DFT results

glassy Al2O3, point defect Ta_Al by HSE06 (remark: this method missed its lab check; a learned potential made the glass; often inside a band) → standard deviation over sites of the vertical level above valence band (charge +1 to 0) 0.14 eV, standard deviation over sites of the vertical level above valence band (charge 0 to -1) 0.31 eV